crystal & space group & functional & remark & result \\
\hline
Sm2B4O9 & P-1 & an optimally tuned hybrid (PBE-based) & 4f levels left out & theoretical excess of the least direct gap over the band gap, by the optimally tuned hybrid 0.03 eV; tuned share of exact exchange at short range 30.6 %; spread of the Wannier function that it's tuned on 1.17 Å² \\
magnesium mercury sulfide (MgHgS$_2$) & P-4m2, No. 115 & an optimally tuned hybrid (PBE-based, with a spin-orbit correction) & - & theoretical excess of the least direct gap over the band gap, by the optimally tuned hybrid 0.00 eV \\
lithium copper telluride (LiCuTe) & P4/nmm, No. 129 & an optimally tuned hybrid (PBE-based, with a spin-orbit correction) & - & theoretical excess of the least direct gap over the band gap, by the optimally tuned hybrid 0.29 eV \\